* BiLu3S6 [#206]: DFT (r2SCAN) bulk modulus B0 70 GPa
* ordered LaNiAs0.5Sb0.25P0.25 [#44]: MACE-MPA-0 (machine-learned potential) bulk modulus B0 89 GPa
* ordered Ta0.5Nb0.5CrC [#156]: PET-OMat-S (machine-learned potential) bulk modulus B0 226 GPa
* Y2ScS3 [P-3m1]: DFT (r2SCAN) bulk modulus B0 101 GPa
* Cu3Cr [#139]: DFT (r2SCAN) bulk modulus B0 139 GPa
* Ta2ZrN2 [#194]: DFT-PBEsol bulk modulus B0 285 GPa
* MgTa3B8 [P6/mmm]: PET-OMat-S (machine-learned potential) bulk modulus B0 242 GPa
* Sc4La5 [#139]: DFT (r2SCAN) bulk modulus B0 32 GPa
* MnCr6V2 [#12]: DFT (r2SCAN) bulk modulus B0 112 GPa
* Ga2FeMn [#123]: DFT (r2SCAN) bulk modulus B0 122 GPa
* Zr2HfN3 [#11]: DFT (r2SCAN) bulk modulus B0 267 GPa
* GaZnCuIr [#119]: DFT (r2SCAN) bulk modulus B0 185 GPa
* In2AuLa2 [#12]: DFT (r2SCAN) bulk modulus B0 60 GPa
* Sn4Rh6B [#194]: DFT (r2SCAN) bulk modulus B0 163 GPa
* Ga2AsSb [P4/nmm]: DFT-PBEsol bulk modulus B0 53 GPa
* ScHf2Co4Si4 [Immm]: DFT (r2SCAN) bulk modulus B0 176 GPa
* AlZnNO [#29]: SevenNet-l3i5 (machine-learned potential) bulk modulus B0 158 GPa
* Al5InLa5 [#187]: DFT (r2SCAN) bulk modulus B0 56 GPa
* pyrochlore Ir2Bi2O7: DFT (r2SCAN) bulk modulus B0 205 GPa
* α-LiNH2 [I-4]: DFT (r2SCAN) bulk modulus B0 29 GPa
* Sc3Mg4Al [Immm]: DFT (r2SCAN) bulk modulus B0 53 GPa
* BaHf(BO3)2 [R-3c]: DFT (r2SCAN) bulk modulus B0 100 GPa
* FeHo2C4 [#72]: DFT (r2SCAN) bulk modulus B0 158 GPa
* PdIrLaGe2 [#129]: DFT (r2SCAN) bulk modulus B0 138 GPa
* RuFeCaGe2 [#119]: DFT-PBEsol bulk modulus B0 112 GPa
* Ru8Ag8O27 [#160]: DFT (r2SCAN) bulk modulus B0 151 GPa
* ordered AlTe0.5Se0.5 [#160]: r²SCAN+rVV10 bulk modulus B0 28 GPa
* HgBaNaSb [#216]: DFT-PBEsol bulk modulus B0 29 GPa
* Sc4NiGa12 [Im-3m]: DFT (r2SCAN) bulk modulus B0 94 GPa
* Ba3TeO6 [P21/c]: DFT (r2SCAN) bulk modulus B0 100 GPa
* rock-salt SnTe: revPBE bulk modulus B0 37 GPa [expt.: bulk modulus 43.5 GPa (cubic, 300 K)]
* CrPO4F [#2]: r²SCAN+U bulk modulus B0 58 GPa